Compound & Symmetry & Theory & Result \\
\hline
hexagonal GaNb$_3$C$_2$ & P6$_3$/mmc & GGA-PBEsol & cell volume (Z = 2) 157.0 Å³ \\
orthorhombic SnTi$_2$ & Cmcm & r2SCAN+D3(BJ) & cell volume 215.2 Å³; number of atoms in the cell 12 \\
rhombohedral HfZn$_4$N$_4$ & R-3m & r²SCAN & cell volume (hexagonal axes, 27 atoms) 335.9 Å³; volume per atom 12.44 Å³ \\
rhombohedral CsGeF$_3$ & R3m & HSE & cell volume (hexagonal axes) 339.9 Å³; number of formula units Z 3 \\
chalcopyrite CuBS$_2$ & - & PW91 & cell volume (16 atoms) 229.2 Å³; volume per atom 14.33 Å³ \\
tetragonal Sr$_3$BaCl$_4$Br$_4$ & I4mm & PET-OMAD-S (machine-learned potential) & cell volume 743.9 Å³; number of formula units Z 2; volume per atom 31.00 Å³ \\
cubic GaAl$_3$N$_4$ & P-43m & GGA-PBE & cell volume 87.60 Å³; number of atoms in the cell 8; volume per atom 10.95 Å³ \\
monoclinic PtTiO$_4$ & P2/m & GGA-PBEsol & cell volume 63.72 Å³; number of formula units Z 1 \\
tetragonal PbNa & P4/mmm & PET-MAD-S 1.6 (machine-learned potential) & cell volume (2 atoms) 55.36 Å³; volume per atom 27.68 Å³ \\
orthorhombic IrV$_5$ & Cmmm & optPBE-vdW & cell volume 161.7 Å³; number of formula units Z 2; volume per atom 13.48 Å³ \\
HfAlNbN3 & P3m1 & PET-OMAD-S (machine-learned potential) & cell volume 61.05 Å³; number of formula units Z 1 \\
FeCl2 & C2221 & GGA-PBE & cell volume 1022 Å³; number of formula units Z 16 \\
MoRuIrO6 & P3m1 & PET-OMat-S (machine-learned potential) & cell volume 89.57 Å³; number of atoms in the cell 9; volume per atom 9.952 Å³ \\
monoclinic TeSe$_5$ & C2 & r2SCAN+rVV10 & cell volume (12 atoms) 334.9 Å³ \\
LiCdAs & P4/nmm & r²SCAN & cell volume (6 atoms) 125.6 Å³ \\
tetragonal HfTe & P4/nmm & rVV10 & cell volume (Z = 2) 103.7 Å³; volume per atom 25.93 Å³ \\